DFT results

We ran r2SCAN on indium tellurate (space group P321) and found that its lattice contribution to the thermal conductivity at room temperature, maximized over direction (Boltzmann equation, r2SCAN functional) is 8.56 W m-1 K-1. When n-type carriers in AgCuIn2S4 (space group I-4) is calculated with HSE06 + SOC, the Seebeck coefficient S at T = 600 K and doping concentration 1e+18 cm⁻³ is -348 μV K⁻¹, the Seebeck coefficient S at T = 600 K and doping concentration 1e+19 cm⁻³ is -166 μV K⁻¹ and the Seebeck coefficient S at T = 600 K and doping concentration 1e+20 cm⁻³ is -54 μV K⁻¹. When inverse perovskite Sc3InN (for T = 300 K) is calculated with r2SCAN, the wavenumber below which vibrational modes carry 50% of the heat current is 98 cm-1 and the wavenumber below which vibrational modes carry 90% of the heat current is 208 cm-1. We ran r2SCAN on GdTl3 (space group Pm-3m) and found that its electron occupation of the 6p subshell per thallium atom is 1.8 and its centre of gravity of the occupied Tl 6p states with respect to the Fermi energy is -2.80 eV. We ran r2SCAN on Ti2IrPd2PtAl2 (space group P-4m2) and found that its σ_abs/V for a small spherical nanoparticle in water at λ = 400–700 nm is 14 μm²/μm³ and its σ_abs/V for a small spherical nanoparticle in water at λ = 700–1350 nm is 7.2 μm²/μm³. When Y2FeAuC (space group P4/mmm) is calculated with r2SCAN, the imaginary part of the interband dielectric function at 0.5 eV is 49, the imaginary part of the interband dielectric function at 0.75 eV is 28, the imaginary part of the interband dielectric function at 1 eV is 22, the imaginary part of the interband dielectric function at 1.25 eV is 14, the imaginary part of the interband dielectric function at 1.5 eV is 9.8 and the imaginary part of the interband dielectric function at 2 eV is 19. When Mn2PtGe (space group P4/mmm) is calculated with r2SCAN, the volume scaling exponent of the magnetic moment is 0.57 and the B is 131 GPa. We ran r2SCAN on Ru5AuGa6 (space group Immm) and found that its N(EF) is 0.28 per eV per atom.